Simulation summary

With strained cells' stresses (r²SCAN+rVV10), we obtain for orthorhombic C (carbon) (Immm, #71) an input longitudinal modulus for the AMSET calculation of 95 GPa.

With strained cells' stresses (r²SCAN), we obtain for orthorhombic CuMgInTe3 (C2221, #20) (temperature: 600, bands: hse06, carriers: holes, doping: 19) an input longitudinal modulus for the AMSET calculation of 69 GPa.

With strained cells' stresses (r²SCAN), we obtain for cubic K2Zn3Sn2Sb6 (I-43m, #217) (temperature: 600, bands: hse06, carriers: holes, doping: 19) an input longitudinal modulus for the AMSET calculation of 70 GPa.

Calculations on kesterite Cu2ZnGeS4 (I-4) (temperature: 300, bands: hse06, carriers: electrons, doping: 19) with strained cells' stresses (r²SCAN) yield an input longitudinal modulus for the AMSET calculation of 133 GPa.

With strained cells' stresses (r²SCAN), we obtain for monoclinic Ba2SrC4N2 (P21/c, #14) (temperature: 900, bands: hse06, carriers: electrons, doping: 19) an input longitudinal modulus for the AMSET calculation of 92 GPa.

Calculations on rhombohedral KPbLaSn2Te5 (R3m, #160) (temperature: 600, bands: hse06, carriers: electrons, doping: 19) with strained cells' stresses (r²SCAN+rVV10) yield an input longitudinal modulus for the AMSET calculation of 59 GPa.

With strained cells' stresses (r²SCAN), we obtain for ScGeSbTe4 (Pnma) an input longitudinal modulus for the AMSET calculation of 37 GPa.

Calculations on hexagonal CdI (P63/mmc, #194) (temperature: 600, bands: hse06, carriers: holes, doping: 19) with strained cells' stresses (r²SCAN+rVV10) yield an input longitudinal modulus for the AMSET calculation of 27 GPa.

Calculations on monoclinic Cu2In2SiS6 (C2, #5) (temperature: 600, bands: hse06, carriers: holes, doping: 19) with strained cells' stresses (r²SCAN) yield an input longitudinal modulus for the AMSET calculation of 92 GPa.

With strained cells' stresses (r²SCAN+rVV10), we obtain for orthorhombic Bi2S3 (bismuth sulfide) (Pnma, #62) an input longitudinal modulus for the AMSET calculation of 62 GPa.

Calculations on trigonal GaGe2SbTe6 (P-31c, #163) with strained cells' stresses (r²SCAN+rVV10) yield an input longitudinal modulus for the AMSET calculation of 48 GPa.

With strained cells' stresses (r²SCAN+rVV10), we obtain for orthorhombic Hg(OH)F (mercury(II) hydroxide fluoride) (P212121, #19) an input longitudinal modulus for the AMSET calculation of 65 GPa.